Ac2TiN3H in Immm by r²SCAN => mean Ac Bader volume 21.8 Å³, mean Ti Bader volume 8.0 Å³, mean N Bader volume 15.3 Å³, mean H Bader volume 7.1 Å³
Y₃MgPd₄ in P4/mmm, #123 by r²SCAN => elastic stiffness constant C11 144 GPa, elastic stiffness constant C12 68.8 GPa, elastic stiffness constant C13 70.8 GPa, elastic stiffness constant C33 139 GPa, elastic stiffness constant C44 27.7 GPa, elastic stiffness constant C66 34.5 GPa